Computed values

Q: What does HSE06 give for triclinic CuAuCdGeS3Te (P1) (at 4 GPa)?
A: The volumetric strain is -6.484 %.